Computed values

Sb$_6$O$_7$(SO$_4$)$_2$ (Ccc2, orthorhombic)
functional: r2SCAN meta-GGA
splitting of the top two valence bands: 0.00 eV